First-principles data

When electrons as charge carriers in baddeleyite-type tantalum oxide nitride is calculated with r²SCAN+SOC, the Seebeck coefficient at 300 K (doping 1e+18 per cm³) is -485 μV/K, the Seebeck coefficient at 300 K (doping 1e+19 per cm³) is -290 μV/K, the Seebeck coefficient at 300 K (doping 1e+20 per cm³) is -121 μV/K and the Seebeck coefficient at 300 K (doping 1e+21 per cm³) is -56 μV/K.
When Sn$_3$Ge$_2$C (space group I$\bar{4}$m2) (+2% strain along [001], no Poisson relaxation) is calculated with HSE12s, the calculated band gap is 0.00 eV.
We ran r2SCAN on Y$_3$Cu$_4$Sn$_4$ (space group Immm) and found that its density is 7.31 g/cm³.
We ran r2SCAN on CrAgAl$_2$ (space group P4/mmm) and found that its density is 5.94 g/cm³, its energy above competing phases is 69 meV/atom, its cohesive energy is 3.48 eV/atom and its states at Fermi level is 0.26 per eV per atom.